Calculated properties

## CoPtB2 (Pmn2_1)
GGA-PBE results
unit cell volume (Z = 2): 77.06 Å³

## Ta2Li16P8O (R-3)
GGA-PBEsol results
unit cell volume (hexagonal axes, 81 atoms): 1271 Å³